DFT results

[DFT-r2SCAN] LuInN2 [I41/amd]: volume of the conventional unit cell = 210.1 Å³, number of atoms in the cell = 16
[AM05] NaRhS2 [P-3m1]: cell volume = 70.93 Å³, number of atoms in the cell = 4, volume per atom = 17.73 Å³
[r²SCAN+rVV10] TlF [Pm-3m]: volume of the unit cell (Z = 1) = 36.80 Å³, volume per atom = 18.40 Å³
[DFT-r2SCAN] PtGe2 [Cmce]: volume of the unit cell (24 atoms) = 419.0 Å³
[DFT-PBEsol] Hf4FeNiAs2 [Pm]: conventional cell volume (8 atoms) = 134.1 Å³
[BLYP] TiAgAl2 [R3m]: unit cell volume (hexagonal axes, 12 atoms) = 213.3 Å³
[DFT-r2SCAN] Pd8GaAs2 [Immm]: unit cell volume (22 atoms) = 336.6 Å³
[r²SCAN+rVV10] Co2TaSe3 [P21/m]: unit-cell volume = 236.0 Å³, number of formula units Z = 2, volume per atom = 19.67 Å³
[DFT-r2SCAN] ScTiCu4Al2 [I41/amd]: volume of the unit cell = 446.7 Å³, number of atoms in the cell = 32
[r²SCAN+rVV10] MoSiO5 [I4mm]: volume of the unit cell (14 atoms) = 203.1 Å³
[PET-OMat-S (machine-learned potential)] IrRh5Ni3 [P31m]: volume of the unit cell = 118.5 Å³, number of formula units Z = 1, volume per atom = 13.17 Å³
[MEAM (force field)] MnFe2 [Cmme]: cell volume V = 143.1 Å³, number of formula units Z = 4, volume per atom = 11.92 Å³
[DFT-r2SCAN] SiO2 [Imma]: unit-cell volume (Z = 8) = 269.5 Å³, volume per atom = 11.23 Å³
[DFT-r2SCAN] NaBi(SeO4)2 [C2/m]: volume of the unit cell (24 atoms) = 373.4 Å³
[DFT-r2SCAN] Zr3Ir2Sn3 [P-62m]: unit-cell volume = 161.9 Å³, number of atoms in the cell = 8
[r²SCAN+rVV10] LaCuTe2 [P2/m]: unit-cell volume = 241.7 Å³, number of formula units Z = 2
[DFT-HSE06] CaGeSi [Imma]: unit-cell volume (Z = 4) = 239.0 Å³, volume per atom = 19.92 Å³
[optB88-vdW] TaTiIr2 [P4/mmm]: unit cell volume = 62.32 Å³, number of atoms in the cell = 4, volume per atom = 15.58 Å³
[DFT-PBEsol] Nb4CrOsB4 [P4/m]: unit cell volume (Z = 1) = 114.5 Å³, volume per atom = 11.45 Å³
[DFT-r2SCAN] SrCuAl2Si [I4mm]: volume of the conventional unit cell = 190.3 Å³, number of formula units Z = 2
[DFT-r2SCAN] CuPtAg4 [C2/m]: unit-cell volume = 191.8 Å³, number of atoms in the cell = 12, volume per atom = 15.98 Å³
[DFT-HSE06] CdBe2ZnS4 [P3m1]: unit cell volume = 146.0 Å³, number of formula units Z = 1, volume per atom = 18.25 Å³
[N12] VGeP [I4mm]: cell volume = 76.33 Å³, number of formula units Z = 2
[DFT-HSE06] Rb5Li3O4 [P-43m]: unit-cell volume = 248.9 Å³, number of formula units Z = 1
[DFT-PBEsol] half-Heusler ZrPtSn: cell volume = 254.3 Å³, number of atoms in the cell = 12
[DFT-HSE06] HgMg3S2Te2 [R3m]: volume of the conventional unit cell (hexagonal axes) = 679.9 Å³, number of atoms in the cell = 24, volume per atom = 28.33 Å³
[DFT-r2SCAN] AgPH2S [P41]: volume of the unit cell (Z = 4) = 371.0 Å³
[r²SCAN+rVV10] C12H11NO2S [P-1]: unit-cell volume = 556.7 Å³, number of formula units Z = 2
[optB88-vdW] HfZrSeTe3 [Cm]: unit cell volume (12 atoms) = 366.3 Å³
[SevenNet-l3i5 (machine-learned potential)] ZrSiO4 [P2]: unit-cell volume = 347.9 Å³, number of atoms in the cell = 18
[PET-OMAD-S (machine-learned potential)] InAlSb2 [I-42d]: unit cell volume = 506.7 Å³, number of formula units Z = 4, volume per atom = 31.67 Å³
[DFT-r2SCAN] CoGaGe [P21/m]: unit-cell volume (Z = 2) = 87.06 Å³